DFT results

[r2SCAN, quasi-harmonic to first order, at constant pressure, with the electrons' part, if any] TaNi4Al3 (Im-3m): r2SCAN-calculated heat capacity Cp at room temperature = 190.4 J/(mol K)
[r²SCAN] ScCoAl₅ (P4/mmm): lattice vibrational entropy at 50 K = 4.2 J/(mol K), lattice vibrational entropy at 100 K = 30.1 J/(mol K), lattice vibrational entropy at 200 K = 99.4 J/(mol K), lattice vibrational entropy at 298 K = 156.1 J/(mol K), lattice vibrational entropy at 600 K = 269.5 J/(mol K), lattice vibrational entropy at 1000 K = 357.0 J/(mol K)
[r²SCAN] Chevrel phase MgMo₆S₈: E_above_hull = 31 meV atom⁻¹, cohesive energy = 4.83 eV per atom, total DOS at the Fermi energy = 0.61 per eV per atom, band-structure Sommerfeld coefficient γ_band = 21.4 mJ/(mol K²), crystal density = 5.20 g/cm3
[PBEsol+DMFT] Co₂Pt₂PdNi (P4mm): Sommerfeld coefficient γ = 108.66 mJ/(mol K²)
[r²SCAN] SrGa₃Sn (Imm2): E_above_hull = 58 meV atom⁻¹, cohesive energy = 3.11 eV per atom, total DOS at the Fermi energy = 0.24 per eV per atom, band-structure Sommerfeld coefficient γ_band = 2.80 mJ/(mol K²), crystal density = 5.80 g/cm3, E_form (SOC) = -0.392 eV per atom
[PBEsol+DMFT] RhNi₂Co₃ (P4/mmm): Sommerfeld coefficient γ = 110.94 mJ/(mol K²)
[r2SCAN+rVV10] Cu₂GaTe₂Se (Cc): E_above_hull = 15 meV atom⁻¹, cohesive energy = 3.47 eV per atom, total DOS at the Fermi energy = 0.42 per eV per atom, band-structure Sommerfeld coefficient γ_band = 5.94 mJ/(mol K²), crystal density = 6.06 g/cm3, E_form (SOC) = -0.299 eV per atom
[r2SCAN+rVV10] Ag3Te2 (P-421m): E_above_hull = 37 meV atom⁻¹, cohesive energy = 2.94 eV per atom, total DOS at the Fermi energy = 0.74 per eV per atom, band-structure Sommerfeld coefficient γ_band = 8.75 mJ/(mol K²), crystal density = 7.55 g/cm3, E_form (SOC) = -0.038 eV per atom